Q: What does r2SCAN + SOC give for holes in Ca2Nb2O7 (Cmc21)?
A: The Seebeck coefficient at 900 K (doping 1e+18 per cm³) is 797 μV/K, the Seebeck coefficient at 900 K (doping 1e+19 per cm³) is 599 μV/K, the Seebeck coefficient at 900 K (doping 1e+20 per cm³) is 401 μV/K and the Seebeck coefficient at 900 K (doping 1e+21 per cm³) is 208 μV/K.

Q: What does r2SCAN + SOC give for holes in Zn4OF6 (P42/nmc)?
A: The Seebeck coefficient at 900 K (doping 1e+18 per cm³) is 872 μV/K, the Seebeck coefficient at 900 K (doping 1e+19 per cm³) is 673 μV/K, the Seebeck coefficient at 900 K (doping 1e+20 per cm³) is 475 μV/K and the Seebeck coefficient at 900 K (doping 1e+21 per cm³) is 277 μV/K.